First-principles data

Crystal	Space group	Theory	Remark	Result
Ag₂FeScO₄	P3̄m1, #164	r2SCAN + spin-orbit coupling	-	magnetic anisotropy energy density 0.35 MJ/m³; magnetic anisotropy energy (MAE) 0.23 meV per magnetic atom
Zr₂CrAl₃	P6₃/mmc, #194	r2SCAN + spin-orbit coupling	-	magnetic anisotropy energy density 0.45 MJ/m³; magnetic anisotropy energy (MAE) 0.30 meV per magnetic atom; anisotropy field 4.4 T; hardness parameter κ 2.89; theoretical limit of the magnetic energy product (BH)_max 14 kJ/m³; spin-only saturation magnetization μ₀M_s 0.26 T
VCr2Rh9	P4/mmm	r2SCAN + spin-orbit coupling	-	magnetic anisotropy energy density -0.17 MJ/m³; magnetic anisotropy energy (MAE) -0.056 meV per magnetic atom
Co₃AuAl₄	P4/mmm, #123	r2SCAN + spin-orbit coupling	-	magnetic anisotropy energy density -0.68 MJ/m³; magnetic anisotropy energy (MAE) -0.14 meV per magnetic atom; spin-only saturation magnetization μ₀M_s 0.29 T
Ti₃MnFe₄	P4/mmm, #123	r2SCAN + spin-orbit coupling	-	magnetic anisotropy energy density 0.82 MJ/m³; magnetic anisotropy energy (MAE) 0.11 meV per magnetic atom; anisotropy field 2.4 T; hardness parameter κ 1.17; theoretical limit of the magnetic energy product (BH)_max 149 kJ/m³; spin-only saturation magnetization μ₀M_s 0.87 T
C20H28MnNa2O26	C2/m	r2SCAN + spin-orbit coupling	-	magnetic anisotropy energy density 0.0019 MJ/m³; magnetic anisotropy energy (MAE) 0.0084 meV per magnetic atom; spin-only saturation magnetization μ₀M_s 0.08 T
6H-perovskite NaBa₃Ir₂O₉	-	r2SCAN + spin-orbit coupling	may be wrong, to judge by measurements	magnetic anisotropy energy density -48.3 MJ/m³; magnetic anisotropy energy (MAE) -33 meV per magnetic atom
Fe₄Ni₅Pt₂	C2/m, #12	r2SCAN + spin-orbit coupling	-	magnetic anisotropy energy density 0.68 MJ/m³; magnetic anisotropy energy (MAE) 0.063 meV per magnetic atom; anisotropy field 1.2 T; hardness parameter κ 0.65; theoretical limit of the magnetic energy product (BH)_max 408 kJ/m³; spin-only saturation magnetization μ₀M_s 1.43 T